Calculations on HfNiZn11 (No. 12) with r²SCAN yield a G-modulus of 61.9 GPa, a Young's modulus of elasticity of 157 GPa, a Poisson's ratio (μ) of 0.27, a ρ_calc of 8.67 g/cm3, a bulk modulus B of 115 GPa and a universal elastic anisotropy index of 0.28.